With DFT-r2SCAN, we obtain for La2Ir3CuAs4 (space group P-4m2) a La 5d electron count per atom (filled states) of 2.2, a La 5d-band center vs. EF (occupied states) of -2.90 eV, a La 4f electron count per atom (filled states) of 0.2, a La 4f-band center vs. EF (occupied states) of -1.85 eV, an Ir 5d electron count per atom (filled states) of 8.0 and an Ir 5d-band center vs. EF (occupied states) of -3.05 eV. Calculations on hexagonal SrCuSb (space group P6̄m2) with r2SCAN+rVV10 yield an average QTAIM atomic volume of Sr of 20.1 Å³, an average QTAIM atomic volume of Cu of 21.1 Å³ and an average QTAIM atomic volume of Sb of 36.6 Å³. With r2SCAN+rVV10, we obtain for tetragonal AgCuZnSiTe₄ (space group I4̄) a largest phonon frequency in the Brillouin zone of 351 cm⁻¹, a highest LO phonon frequency at Γ of 351 cm⁻¹, a centroid of the phonon DOS of 139 cm⁻¹, a Debye temperature ΘD based on the mean phonon frequency ⟨ω⟩ of 267 K, a largest phonon band gap of 133 cm⁻¹ and a zero-point energy of 25.9 meV/atom. With DFT-r2SCAN, we obtain for Y2Se2S (space group Cmcm) a root mean square displacement (RMSD) of S along the crystallographic a axis at 298 K of 0.096 angstrom, an rms displacement of S along the b axis at 298 K of 0.089 angstrom and a 298 K rms displacement ⟨u_c²⟩^(1/2) of sulfur atoms of 0.082 angstrom.